DFT results

PBE run on ordered Na0.5Rb0.5Au (Fm-3m) finished: conventional cell volume = 485.7 Å³, number of atoms in the cell = 16
r2SCAN run on YAlH6 (R-3m) finished: unit cell volume (hexagonal axes) = 202.3 Å³, number of formula units Z = 3
PET-OMat-S (machine-learned potential) run on NiRu3Si8 (Pm-3m) finished: cell volume V (12 atoms) = 177.9 Å³
r2SCAN run on CsTi2W8Si20N40 (Pm) finished: cell volume = 946.4 Å³, number of formula units Z = 1
PBEsol run on Ga3AlAs4 (Amm2) finished: unit-cell volume = 363.8 Å³, number of formula units Z = 2
r2SCAN run on InAlN2 (Pmc2_1) finished: volume of the unit cell = 102.1 Å³, number of formula units Z = 2
LDA run on TaReTe4 (Pmma) finished: volume of the conventional unit cell = 291.7 Å³, number of formula units Z = 2
OFR2 run on AuPdNiGa (Pmmm) finished: conventional cell volume = 55.73 Å³, number of atoms in the cell = 4
PET-OMAD-S (machine-learned potential) run on TiMoSi (Fmmm) finished: cell volume V (Z = 8) = 348.4 Å³, volume per atom = 14.52 Å³
PET-OMAD-S (machine-learned potential) run on L12 Ni3Si finished: cell volume V = 41.49 Å³, number of atoms in the cell = 4
BEEF-vdW run on W5MoN6 (P-6m2) finished: volume of the unit cell = 124.8 Å³, number of formula units Z = 1
r²SCAN+rVV10 run on C15Bi2O15W3 (P-1) finished: volume of the conventional unit cell = 1166 Å³, number of atoms in the cell = 70
rSCAN run on CdZn3O4 (P-4m2) finished: unit-cell volume (8 atoms) = 102.7 Å³
optB88-vdW run on TaWSe4 (P-6m2) finished: cell volume V (Z = 1) = 133.5 Å³
r²SCAN+rVV10 run on Cs2ZnBiH (P2_1/m) finished: unit cell volume = 361.2 Å³, number of formula units Z = 2
PBE run on Ba2Ni3As2P2 (Ibam) finished: unit cell volume (Z = 4) = 725.0 Å³
r2SCAN run on Fe4B3 (Pnma) finished: cell volume V (28 atoms) = 240.8 Å³
r²SCAN+rVV10 run on Rb2SiP2 (Ibam) finished: cell volume = 583.4 Å³, number of formula units Z = 4
MACE-MPA-0+D3(BJ) (machine-learned potential) run on NaTaSe3 (R3c) finished: unit-cell volume (hexagonal axes, 30 atoms) = 709.0 Å³
r²SCAN+rVV10 run on Rb2KAgCl4 (Cmcm) finished: volume of the conventional unit cell = 1007 Å³, number of formula units Z = 4
PBEsol run on HfTiVTa2C5 (Pm) finished: unit cell volume = 211.6 Å³, number of atoms in the cell = 20
r2SCAN run on Cd5ZnSe3Te3 (P3m1) finished: unit-cell volume (Z = 1) = 370.7 Å³
r²SCAN+rVV10 run on PtRhTe3 (R-3m) finished: unit cell volume (hexagonal axes, Z = 6) = 706.8 Å³
PBEsol run on Y2NiPdAs2 (Pmc21) finished: unit-cell volume = 222.5 Å³, number of atoms in the cell = 12
PBE run on AgAuAl (R3m) finished: cell volume (hexagonal axes) = 156.3 Å³, number of atoms in the cell = 9, volume per atom = 17.36 Å³
r2SCAN run on Mn2CoAl (P4mm) finished: conventional cell volume = 51.60 Å³, number of atoms in the cell = 4, volume per atom = 12.90 Å³
PBEsol run on ScYIr4 (F-43m) finished: conventional cell volume = 407.2 Å³, number of formula units Z = 4, volume per atom = 16.97 Å³
HSE06 run on La2Si2O7 (C2/m) finished: unit cell volume (22 atoms) = 323.1 Å³
revPBE+D3 run on filled skutterudite LaRu4Sb12 finished: unit cell volume = 784.4 Å³, number of formula units Z = 2, volume per atom = 23.07 Å³
PBEsol run on LuSeO3F (P2_1/m) finished: unit-cell volume = 189.7 Å³, number of atoms in the cell = 12, volume per atom = 15.80 Å³
PBE+D3 run on Ca2CuO3 (Immm) finished: unit cell volume = 148.4 Å³, number of formula units Z = 2, volume per atom = 12.37 Å³
r²SCAN+rVV10 run on FeC2N2S2 (P-1) (remark: doubtful: the cell isn't fully relaxed) finished: volume of the conventional unit cell (7 atoms) = 111.7 Å³